Calculated properties

Crystal & Space group & Theory & Result \\
\hline
CdAlPS & R3m, No. 160 & PET-OMAD-S (machine-learned potential) & cell volume V (hexagonal axes, 12 atoms) 266.1 Å³; volume per atom 22.18 Å³ \\
La$_{2}$Ni$_{2}$In & P4/mbm, No. 127 & DFT (PBEsol) & cell volume V (Z = 2) 215.8 Å³ \\
ordered ZnS$_{0.5}$Se$_{0.5}$ & P-4m2, No. 115 & DFT (PBE) & cell volume V 87.37 Å³; number of atoms in the cell 4 \\
YZr$_{3}$N$_{4}$ & Pm-3m, No. 221 & DFT (r2SCAN) & cell volume V 100.7 Å³; number of atoms in the cell 8 \\
LaRu$_{2}$Al$_{2}$B & P4/mmm, No. 123 & DFT (r2SCAN) & cell volume V 100.8 Å³; number of atoms in the cell 6; volume per atom 16.80 Å³ \\
NiSbF & Pmn2$_{1}$, No. 31 & DFT (r2SCAN) & cell volume V (Z = 2) 101.5 Å³ \\
Ag$_{3}$AsO$_{4}$ & R3c, No. 161 & DFT (LDA) & cell volume V (hexagonal axes, 48 atoms) 653.5 Å³ \\
AgHg$_{2}$AlSe$_{2}$S$_{2}$ & Cm, No. 8 & DFT (PBEsol) & cell volume V (Z = 2) 392.2 Å³; volume per atom 24.51 Å³ \\